DFT results

| Crystal | Symmetry | System | Functional | Result |
|---|---|---|---|---|
| GeAs₄Te₇ | No. 164 | (0001) surface, Te-terminated, with As, Te and As beneath and, on the other side, Te-terminated, with As, Te and Ge beneath | r2SCAN+rVV10 | average surface energy of the two slab faces 0.18 J m⁻²; cleavage energy per unit area 21.9 meV/Å²; mean direction-averaged surface stress (tensile positive) 0.4 N/m |
| LaV₂Al₂₀ | No. 227 | (1 1 1) surface, La-terminated, with 3 Al beneath and, on the other side, terminated by 3 Al, with 3 Al and 6 Al beneath | r²SCAN | average surface energy of the two slab faces 1.10 J m⁻²; mean direction-averaged surface stress (tensile positive) 2.2 N/m |
| Ti2Ag | I4/mmm | (001) surface, ending in Ti over Ti and, on the other side, ending in Ag over Ti | r²SCAN | average surface energy of the two slab faces 1.42 J m⁻²; mean direction-averaged surface stress (tensile positive) 1.9 N/m |
| YNiAl₄Ge₂ | No. 166 | (0001) surface, Al-terminated, with Ni beneath and, on the other side, Al-terminated, with Ge beneath | r²SCAN | average surface energy of the two slab faces 1.46 J m⁻²; mean direction-averaged surface stress (tensile positive) -0.2 N/m |
| Gd₁₁Y₅O₂₄ | No. 5 | (1 1 0) surface, GdO₃-terminated, with 2 Gd and YO₃ beneath and, on the other side, GdO₂-terminated, with Y₂O₂, GdO₂, GdO₃, 2 Gd and GdO₃ beneath | r²SCAN | average surface energy of the two slab faces 1.26 J m⁻²; position of filled surface states above the valence band edge 0.30 eV; unoccupied surface-state position below the conduction band edge 0.57 eV; mean direction-averaged surface stress (tensile positive) 0.3 N/m |
| CuNiS2 | Cmc21 | (021) surface, ending in half a plane of S over Cu and, on the other side, ending in half a plane of S over NiS | r²SCAN | average surface energy of the two slab faces 0.63 J m⁻²; mean direction-averaged surface stress (tensile positive) 0.6 N/m |
| YAgSn | No. 186 | (0001) surface, Ag-terminated, with Sn beneath and, on the other side, Y-terminated, with Sn beneath | r²SCAN | average surface energy of the two slab faces 1.36 J m⁻²; mean direction-averaged surface stress (tensile positive) 0.3 N/m |
| MgTi₃V₅O₁₆ | No. 1 | (0 0 1) surface, terminated by O (out of 3 O), with V beneath and, on the other side, terminated by 2 O (out of 3 O), with O beneath | r²SCAN | average surface energy of the two slab faces 0.65 J m⁻²; mean direction-averaged surface stress (tensile positive) -0.7 N/m |
| CuRhSnS₄ | No. 74 | (1 1 0) surface, terminated by half a plane of Cu, with S beneath | r²SCAN | average surface energy of the two slab faces 0.65 J m⁻²; unoccupied surface-state position below the conduction band edge 0.11 eV; mean direction-averaged surface stress (tensile positive) 0.2 N/m |
| Zr₂FePdBi₂ | No. 122 | (0 0 1) surface, FePd-terminated, with Zr₂Bi₂ beneath and, on the other side, Zr₂Bi₂-terminated, with FePd beneath | r²SCAN | average surface energy of the two slab faces 1.56 J m⁻²; mean direction-averaged surface stress (tensile positive) 1.0 N/m |
| Ho₂Au₂Sn | No. 136 | (1 0 0) surface, terminated by 2 Sn, with 2 Au beneath and, on the other side, terminated by 2 Au, with Ho beneath | r²SCAN | average surface energy of the two slab faces 1.15 J m⁻²; mean direction-averaged surface stress (tensile positive) 1.9 N/m |
| MgCdGe₂P₄ | No. 82 | (1 0 1) surface, terminated by half a plane of P, with Cd beneath and, on the other side, terminated by half a plane of P, with Mg beneath | r²SCAN | average surface energy of the two slab faces 0.86 J m⁻²; unoccupied surface-state position below the conduction band edge 1.04 eV; mean direction-averaged surface stress (tensile positive) 2.4 N/m |